With DFT-r2SCAN, we obtain for monoclinic Ho2Co3Si5 in C2/c, monoclinic a single-crystal elastic constant C46 of -5.4 GPa.

With DFT-PBEsol, we obtain for tetragonal Y4SnN5 in I4/m, tetragonal a ΔEf of -1.41 eV per atom.